Simulation summary

With r²SCAN, we obtain for hexagonal Al₃Pd₂Hf₃ (P-62m) (uniaxially strained by -3% along [1-100], zero transverse strain) a density of states within about 0.2 eV of the Fermi energy of 0.512 states/eV per atom.

With r²SCAN, we obtain for hexagonal RhCoTa (P6₃/mmc) a largest magnetic moment from the spin density integrated over an atomic sphere of 0.92 μ_B.